{"formula": "HfU3Tl3S8", "sg": "R-3m", "xc": "r2SCAN+rVV10", "energy above the hull (EAH) [meV per atom]": 63, "cohesive energy Ec [eV/atom]": 5.17, "total DOS at the Fermi energy [per eV per atom]": 0.17, "bare linear specific-heat coefficient γb [mJ/(mol K²)]": 6.0, "density [g cm⁻³]": 7.14, "DFT+SOC formation energy [eV/atom]": -1.368}
{"formula": "Ca2MgZn3Al4", "sg": "P-4m2", "xc": "r2SCAN", "energy above the hull (EAH) [meV per atom]": 58, "cohesive energy Ec [eV/atom]": 2.72, "total DOS at the Fermi energy [per eV per atom]": 0.37, "bare linear specific-heat coefficient γb [mJ/(mol K²)]": 8.7, "density [g cm⁻³]": 3.37}